We ran DFT-r2SCAN on the 155Gd Mössbauer spectrum of Gd2Sc2Tl2O in I4/mmm and found that its Gd IS (vs. SmPd3 source) is 0.47 mm/s, its Gd Mössbauer quadrupole coupling constant e²qQ is 2.53 mm/s, its electric field gradient Vzz at Gd is 5.75 ×10²¹ V/m² and its quadrupole asymmetry parameter for gadolinium is 0.19.